DFT results

With PET-OMAD-S (machine-learned potential), we obtain for Ag2H (space group P-3m1, #164) a volume of the conventional unit cell of 36.06 Å³, a number of formula units Z of 1 and a volume per atom of 12.02 Å³.